Simulation summary

## KGeSb (P63mc)
MACE-MPA-0 (machine-learned potential) results
min. optical phonon freq. at Γ (imag. as negative): 34.71 cm⁻¹

## InNiPt2 (P4/mmm)
r2SCAN meta-GGA results
In quadrupolar coupling constant C_Q (absolute value): 48.3 MHz
highest ν_NQR(In): 8.04 MHz

## IrPt3Ni3 (R-3), (10-11) surface, 11.0 Å film
r2SCAN meta-GGA results
mean nearest-neighbour (NN) spacing: 2.509 angstrom
extent of the slab's atomic coordinates along the surface normal: 10.16 angstrom
separation of the closest pair of atoms: 2.458 angstrom

## 2H-zinc(II) selenide, Co_Zn defect, in the growth that favours it most
r²SCAN with HSE06 band edges results
defect formation energy with E_F halfway between the VBM and CBM: 0.04 eV

## HgPbAg2SeS3 (Cm)
r²SCAN+rVV10 results
total magnetic moment per atom: 0.00 μB/atom

## LiBaF3 (Pm-3m), neutral Li vacancy, Li-rich
r2SCAN meta-GGA results
unrelaxed formation energy E_f: 7.62 eV
change in total magnetic moment: 1 μ_B

## YTb3N4 (Cmmm)
r2SCAN meta-GGA results
Tb–N nearest-neighbor distance: 2.46 angstrom
Y–N nearest-neighbor distance: 2.46 angstrom

## Ba3CaMg4 (P4/mmm)
r2SCAN meta-GGA results
plasma frequency: 3.54 eV
RMS Fermi velocity: 4.93 ×10⁵ m/s
resistivity–mean free path product (ρλ): 20.4 ×10⁻¹⁶ Ω m²
ħω_p,min: 3.07 eV
max. plasma freq.: 3.75 eV
electrical resistivity times electron mean free path (ρ·λ) for transport along the best axis: 18.0 ×10⁻¹⁶ Ω m²

## CaBi4S7 (Cm), electrons
r²SCAN with spin–orbit coupling results
remark: The undoped crystal's own electrons and holes change the coefficient by 10 μV/K or more up to 10¹⁸ per cm³ at 900 K, and the second set's often at heavier doping and lower temperature too. Those values hang on the gap, and on giving electrons and holes the same relaxation time. r2SCAN usually makes a gap too narrow. HSE06 gives these bands a gap of 1.00 eV
S (600 K, doping 1e+18 cm⁻³): -481 μV/K
S (600 K, doping 1e+19 cm⁻³): -286 μV/K
S (600 K, doping 1e+20 cm⁻³): -106 μV/K

## Re3FeLa5O16 (P-1)
r²SCAN+U shifted to the HSE06 gap results
refractive index for 589 nm light polarised at an angle of 44° to the a-axis: 2.21
refractive index n at 39° from [010] (λ = 589 nm): 2.81
RI at 589 nm (27° from the c axis): 3.02

## BeBiCsTe3 (P21/m)
r²SCAN+rVV10 results
formation energy from the elements: -0.61 eV per atom

## SnInNb4C2 (P-6m2)
HSE06 hybrid DFT results
formation energy from the elements: -0.56 eV per atom